| Compound | Space group | System | Method | Result |
|---|---|---|---|---|
| Y3IrAg | Fmmm | 193Ir Mössbauer spectrum | r²SCAN | iridium isomer shift referenced to metallic iridium 2.03 mm/s |
| TiMnAs2 | P-3m1 | - | GGA-PBEsol | current-weighted average electron MFP ⟨ℓ⟩ at 300 K 4.4 nm; transport spin polarization P (majority minus minority) 30 % |